Computed values

At the PET-OMAD-S (machine-learned potential) level, In2Al2PAs3 in P3m1 shows a volume of the conventional unit cell of 198.3 Å³, a number of atoms in the cell of 8 and a volume per atom of 24.79 Å³.
At the DFT (PBEsol) level, ruthenium dioxide in #136 shows a volume of the conventional unit cell of 61.67 Å³, a number of formula units Z of 2 and a volume per atom of 10.28 Å³.
According to BEEF-vdW, Bi3Ga3Cd3SeS2 in #8 has a volume of the conventional unit cell of 749.9 Å³, a number of atoms in the cell of 24 and a volume per atom of 31.25 Å³.
According to r2SCAN+rVV10, CdBa2S3 in #36 has a volume of the conventional unit cell of 675.8 Å³ and a number of formula units Z of 4.
At the DFT (LDA) level, AuSrO2 in #166 shows a volume of the conventional unit cell (hexagonal axes, Z = 3) of 224.4 Å³.
At the DFT (r2SCAN) level, CuPd8 in #139 shows a volume of the conventional unit cell (Z = 2) of 262.4 Å³ and a volume per atom of 14.58 Å³.
According to DFT (r2SCAN), ZnMn2V in #123 has a volume of the conventional unit cell of 54.96 Å³ and a number of atoms in the cell of 4.
At the DFT (r2SCAN) level, CrWTa2N2 in #99 shows a volume of the conventional unit cell of 70.19 Å³, a number of formula units Z of 1 and a volume per atom of 11.70 Å³.